{"formula": "triclinic C₁₇H₁₅N₃", "sg": "P1̄, no. 2", "xc": "r²SCAN+rVV10", "splitting of the top two valence bands [eV]": 0.05}
{"formula": "orthorhombic Lu₆Ba₄O₁₃", "sg": "Iba2, no. 45", "xc": "r²SCAN", "splitting of the top two valence bands [eV]": 0.06}
{"formula": "beta-BeO", "xc": "r²SCAN", "splitting of the top two valence bands [eV]": 0.03}
{"formula": "trigonal SnSmTlBr₆", "sg": "P312, no. 149", "xc": "r²SCAN+rVV10", "splitting of the top two valence bands [eV]": 0.92}
{"formula": "HgTiTeO6", "sg": "P-31c", "xc": "r²SCAN", "splitting of the top two valence bands [eV]": 0.37}
{"formula": "tetragonal Zn₄Y₈Ba₅O₂₁", "sg": "I4/m, no. 87", "xc": "r²SCAN", "splitting of the top two valence bands [eV]": 0.01}
{"formula": "C19H16N2", "sg": "P-1", "xc": "r²SCAN+rVV10", "splitting of the top two valence bands [eV]": 0.08}
{"formula": "triclinic HfTe₄Cl₆", "sg": "P1̄, no. 2", "xc": "r²SCAN+rVV10", "splitting of the top two valence bands [eV]": 0.04}
{"formula": "monoclinic CaGeS₂", "sg": "P2₁/m, no. 11", "xc": "r²SCAN+rVV10", "splitting of the top two valence bands [eV]": 0.10}
{"formula": "monoclinic TiK₂Si₆O₁₅", "sg": "P2₁, no. 4", "xc": "r²SCAN", "splitting of the top two valence bands [eV]": 0.00}
{"formula": "trigonal SrAs₂O₆", "sg": "P3̄1m, no. 162", "xc": "r²SCAN", "splitting of the top two valence bands [eV]": 0.01}
{"formula": "fergusonite NbLuO₄", "xc": "r²SCAN", "splitting of the top two valence bands [eV]": 0.10}